DFT results

When the Zn(0001)/1L-WSe$_2$ junction is calculated with r2SCAN+rVV10, the unrelaxed work of separation is 0.417 J/m², the spacing is 3.302 Å, the work function of the contact is 4.293 eV and the change of vacuum level on adding the sheet is -0.030 eV. When rhombohedral SrPtGe$_2$ (strontium platinum germanide) in R-3m, No. 166 is calculated with r2SCAN, the permittivity at 633 nm (ε1) is -1.2 and the permittivity at 633 nm (ε2) is 13. When Y4CAsS2 in I4/mmm is calculated with r2SCAN, the reflectance (450 nm) is 25 %, the reflectance (550 nm) is 28 %, the reflectance (633 nm) is 32 % and the reflectance (650 nm) is 32 %. We ran PBEsol on monoclinic Pt-Co-Ni-Cu compound PtCoNiCu$_3$ in Cm, No. 8 and found that its volume is 11.8 Å³ per atom. We ran r2SCAN+U on orthorhombic YFeO$_3$ in Pnma, No. 62 (300 K) and found that its lattice thermal conductivity (a) is 5.6 W/(m K), its lattice thermal conductivity (b) is 5.5 W/(m K) and its lattice thermal conductivity (c) is 6.0 W/(m K). We ran r2SCAN on the crystalline NbYC$_2$/a-ZrO$_2$ interface, with 7 O/nm² at the interface (remark: a learned potential made the glass; this method failed its lab check) and found that its effective work function is 3.885 eV. When rhombohedral Y-Mn-Ni compound Y$_2$Mn$_3$Ni in R-3m, No. 166 is calculated with LDA, the bulk modulus is 158 GPa. When orthorhombic ordered Sr$_{0.5}$Ca$_{0.5}$Ni in Amm2, No. 38 is calculated with r2SCAN, the permittivity at 633 nm (ε1) is -0.58 and the permittivity at 633 nm (ε2) is 15.